Calculated properties

Task: estimate the r2SCAN+rVV10 result for GeIrS4 (C2/m).
Answer: density of states at the Fermi level with spin-orbit coupling 0.81 per eV per atom

Q: What does r2SCAN+rVV10 give for La3GaSb (P21/m)?
A: The density of states at the Fermi level with spin-orbit coupling is 0.46 per eV per atom.